Q: What does DFT-r2SCAN give for Ce4AmN5 (space group I4/mmm)?
A: The energy above hull is 2 meV/atom, the cohesive energy is 5.83 eV/atom, the states at Fermi level is 0.82 per eV per atom, the unenhanced Sommerfeld coefficient is 19.4 mJ/(mol K²), the density is 8.93 g/cm³ and the formation energy with spin-orbit coupling is -1.641 eV/atom.

Q: What does DFT-r2SCAN give for monoclinic HfMn2Pt8 (space group C2/m)?
A: The energy above hull is 96 meV/atom, the cohesive energy is 5.98 eV/atom, the states at Fermi level is 0.62 per eV per atom, the unenhanced Sommerfeld coefficient is 15.9 mJ/(mol K²), the density is 18.02 g/cm³ and the formation energy with spin-orbit coupling is -0.658 eV/atom.

Q: What does DFT-r2SCAN give for monoclinic IrAuSb4 (space group P21/c)?
A: The energy above hull is 27 meV/atom, the cohesive energy is 3.71 eV/atom, the states at Fermi level is 0.16 per eV per atom, the unenhanced Sommerfeld coefficient is 2.22 mJ/(mol K²), the density is 10.33 g/cm³ and the formation energy with spin-orbit coupling is -0.262 eV/atom.

Task: estimate the DFT-r2SCAN result for Fe3Ni3Si2 (space group Pmmm).
Answer: energy above hull 73 meV/atom, cohesive energy 4.95 eV/atom, states at Fermi level 0.54 per eV per atom, unenhanced Sommerfeld coefficient 10.24 mJ/(mol K²) and density 7.55 g/cm³